Q: What does PBEsol + SOC give for TaRh3Al2 in P4/mmm?
A: The electron-phonon coupling strength is 0.27, the share of the total EPC constant due to the three lowest-frequency phonon branches is 66 %, the critical temperature for superconductivity is 0.00 K, the anisotropic T_c is 0.25 K, the Sommerfeld constant γ including the electron-phonon factor (1 + λ) is 5.6 mJ/(K² mol of formula units) and the density of states at the Fermi level for both spins is 0.31 per eV per atom.

Task: estimate the r2SCAN result for the calcium nickel phosphide CaNi2P2 in I4/mmm.
Answer: electron-phonon coupling strength 0.28, share of the total EPC constant due to the three lowest-frequency phonon branches 40 %, critical temperature for superconductivity 0.00 K, anisotropic T_c 0.00 K, Sommerfeld constant γ including the electron-phonon factor (1 + λ) 6.1 mJ/(K² mol of formula units) and density of states at the Fermi level for both spins 0.40 per eV per atom

Q: What does r2SCAN give for intermetallic Zr2Al3 in Fdd2?
A: The electron-phonon coupling strength is 0.32, the share of the total EPC constant due to the three lowest-frequency phonon branches is 25 %, the critical temperature for superconductivity is 0.00 K, the anisotropic T_c is 0.00 K, the Sommerfeld constant γ including the electron-phonon factor (1 + λ) is 7.6 mJ/(K² mol of formula units) and the density of states at the Fermi level for both spins is 0.49 per eV per atom.

Task: estimate the r2SCAN result for LaMg5Ag2 in Immm.
Answer: electron-phonon coupling strength 0.38, share of the total EPC constant due to the three lowest-frequency phonon branches 35 %, critical temperature for superconductivity 0.13 K, anisotropic T_c 0.14 K, McMillan T_c 0.16 K and T_c^AD 0.16 K

Q: What does r2SCAN give for eta-Ti3N2?
A: The electron-phonon coupling strength is 0.33, the share of the total EPC constant due to the three lowest-frequency phonon branches is 28 %, the critical temperature for superconductivity is 0.12 K, the anisotropic T_c is 0.14 K, the McMillan T_c is 0.14 K and the T_c^AD is 0.14 K.

Q: What does r2SCAN give for BaRhPdSn2 in P4/nmm?
A: The electron-phonon coupling strength is 0.35, the share of the total EPC constant due to the three lowest-frequency phonon branches is 27 %, the critical temperature for superconductivity is 0.00 K, the anisotropic T_c is 0.00 K, the Sommerfeld constant γ including the electron-phonon factor (1 + λ) is 6.8 mJ/(K² mol of formula units) and the density of states at the Fermi level for both spins is 0.43 per eV per atom.

Task: estimate the PBEsol result for intermetallic Fe3Ga2 in R-3m.
Answer: minority-spin electron-phonon coupling constant λ 0.71 and minority-spin transport electron-phonon coupling constant 0.73

Task: estimate the r2SCAN result for intermetallic PrNiGa in Pnma.
Answer: electron-phonon coupling strength 0.56, share of the total EPC constant due to the three lowest-frequency phonon branches 22 %, superconducting T_c without 4f moments 1.4 K, anisotropic superconducting T_c neglecting 4f magnetic moments 1.4 K, critical temperature T_c from McMillan's formula with 4f magnetism ignored 1.6 K and critical temperature T_c from the Allen–Dynes formula with the 4f electrons treated as nonmagnetic 1.6 K

Task: estimate the r2SCAN result for the barium magnesium silicide BaMg2Si2 in I4/mmm.
Answer: electron-phonon coupling strength 0.21, share of the total EPC constant due to the three lowest-frequency phonon branches 16 %, critical temperature for superconductivity 0.00 K, anisotropic T_c 0.00 K, Sommerfeld constant γ including the electron-phonon factor (1 + λ) 2.1 mJ/(K² mol of formula units) and density of states at the Fermi level for both spins 0.15 per eV per atom